Simulation summary

Crystal	Method	Remark	Static relative permittivity εr
glassy Si0.78Ca0.22OxNy (N/(N+O) = 0.62)	r²SCAN	a learned potential made the glass	9.68